Computed values

| formula | space group | case | functional | remark | result | expt. |
|---|---|---|---|---|---|---|
| monoclinic calcium aluminum phosphide Ca3Al2P4 | C2/c, #15 | - | r2SCAN | - | net spin moment 0.0 Bohr magnetons per atom | - |
| baryte (barium sulfate) | - | - | optB86b-vdW | - | enthalpy of formation -2.4 eV/atom | formation enthalpy -1473.2 kJ/mol (298 K) |
| orthorhombic cesium barium titanium fluoride CsBaTiF6 | Imma, #74 | - | r2SCAN+U | - | absolute value of eQV_zz/h at the barium nucleus 59.8 MHz; Ba NQR frequency ν_NQR (highest line) 32.9 MHz; principal EFG component V_zz at the Ti site -7.50 ×10²¹ V/m²; EFG asymmetry parameter η at the Ti site 0.65; absolute value of eQV_zz/h at the titanium nucleus 44.8 MHz; Ti NQR frequency ν_NQR (highest line) 9.18 MHz | - |
| orthorhombic thallium indium sulfide TlIn3S3 | Pnnm, #58 | temperature: 600, bands: hse06, carriers: holes, doping: 19 | AMSET without the carriers' screening of phonons (r2SCAN's bands fitted to HSE06's, with spin-orbit coupling) | - | p-type carrier mobility at 600 K computed with AMSET 5 cm² V⁻¹ s⁻¹; AMSET hole mobility along the second-best axis at 600 K 6 cm² V⁻¹ s⁻¹; POP share of the total hole scattering rate at 600 K (pure crystal) 97 %; Fröhlich scattering rate for holes in the pristine material at 600 K 300.7 per ps; hole mobility at p = 10¹⁹ cm⁻³ and 600 K (AMSET) 4 cm² V⁻¹ s⁻¹; σ (p = 10¹⁹ cm⁻³, 600 K, AMSET) 7 S/cm | - |
| Ga2B4As3Sb3 | P3m1 | - | M08-SO | - | calculated E_g (direct) 3.149 eV | - |
| BiNb3Te3 | P63/m | - | r2SCAN+rVV10 | metallic, and in good metals electrons carry most of the heat | bulk-to-shear modulus ratio 1.92; v_l 3.82 km s⁻¹; speed of sound (transverse waves) 2.12 km s⁻¹; mean sound velocity v_m 2.36 km s⁻¹; Debye temperature (Θ_D) 236 K; minimal lattice thermal conductivity (k_min) 0.51 W/m·K | - |
| La8PtSe4S3 | R-3m | - | r2SCAN+rVV10 | - | Re ε_r at 633 nm wavelength -1.9; ε_2 at 633 nm 3.9 | - |
| tetragonal calcium gold bismuth fluoride CaAu3BiF2 | P-4m2, #115 | - | r2SCAN | - | cell volume per atom 20 Å^3/atom | - |
| orthorhombic Y-Rh-In compound Y11Rh4In9 | Cmmm, #65 | - | r2SCAN | - | ρλ figure of merit along the worst transport axis 81.3 ×10⁻¹⁶ Ω m² | - |
| chalcopyrite cadmium tin arsenide | - | - | r2SCAN+rVV10 | - | normalized first moment of the occupied As 4s projected density of states about E_F -10.85 eV; n(As 4p) per atom summed over filled states 4.0; normalized first moment of the occupied As 4p projected density of states about E_F -2.65 eV | - |
| rhombohedral Hf-Be compound Hf2Be17 | R-3m, #166 | - | r2SCAN | - | enthalpy of formation -0.2 eV/atom | - |
| rhombohedral platinum diselenide | R-3m, #166 | 600 K | r2SCAN+rVV10 | - | median phonon MFP for thermal transport 92 nm; median heat-carrier speed 2.5 km s⁻¹; median lifetime of heat-carrying phonons 25 ps | - |
| monoclinic cesium calcium manganese chloride CsCaMnCl5 | C2/c, #15 | - | HSE06 | - | magnitude of the largest Mn magnetic moment within atomic spheres 4.36 μB | - |
| rhombohedral Pd3Te2Se6 | R-3, #148 | - | r2SCAN | - | average QTAIM charge of Pd 0.11 e; average QTAIM charge of Te 0.23 e; average QTAIM charge of Se -0.13 e | - |
| In0.3125Al0.3125Ga0.375As0.4375Sb0.5625–In0.875Al0.125As heterointerface (substrate: InAs(001)) | - | - | HSE06 with spin–orbit coupling | - | CBM of In0.875Al0.125As relative to In0.3125Al0.3125Ga0.375As0.4375Sb0.5625 -0.621 eV; VBM of In0.3125Al0.3125Ga0.375As0.4375Sb0.5625 relative to In0.875Al0.125As 0.312 eV; calculated band gap of In0.3125Al0.3125Ga0.375As0.4375Sb0.5625 0.796 eV; calculated band gap of In0.875Al0.125As 0.487 eV | - |
| rhombohedral platinum iridium silicide PtIr2Si4 | R-3m, #166 | pressurized to 3 GPa | HSE06 | without LO-TO splitting | maximum zone-center phonon frequency (no LO-TO splitting) 403 cm⁻¹ | - |
| tetragonal indium aluminum antimonide In3AlSb4 | I-42m, #121 | (101) slab, outermost layer a half-occupied layer of Sb, subsurface In, from the bulk band edges | r2SCAN+rVV10 | - | CBM depth below vacuum 3.9 eV | - |
| monoclinic sodium palladium indium oxide Na4PdIn3O8 | C2/m, #12 | - | r2SCAN | - | net spin moment 0.0 Bohr magnetons per atom | - |
| orthorhombic Fe-Ni-Ir compound Fe2Ni5Ir | Pbam, #55 | - | r2SCAN | - | average QTAIM charge of Fe 0.61 e; average QTAIM charge of Ni -0.08 e; average QTAIM charge of Ir -0.81 e | - |
| monoclinic SrPb3I2Br6 | C2/m, #12 | - | r2SCAN+rVV10 | - | energy above hull (E_hull) 57 meV atom⁻¹; cohesive energy 3.18 eV/atom; mass density 5.18 g/cm3; formation energy E_f calculated with spin–orbit coupling (SOC) -1.191 eV/atom | - |
| monoclinic NbTe4Br | C2/c, #15 | - | G0W0 with spin-orbit coupling | - | calculated bandgap energy 0.6 eV | - |
| orthorhombic Fe-Pt-Mn compound FePt2Mn | Pmmm, #47 | - | PBEsol+DMFT | not the ground state | maximum PM-phase persistent d-shell moment 3.697 μB; largest instantaneous d-shell moment m_inst 3.841 μB | - |
| Ba2Sc3GaO8 | P3 | on the lattice of Ba2Al3GaO8 | HSE06 | - | calculated E_g (direct) 5.236 eV | - |
| tetragonal Zn2OTe | I-42d, #122 | - | r2SCAN+rVV10 | - | cell volume per atom 18 Å^3/atom | - |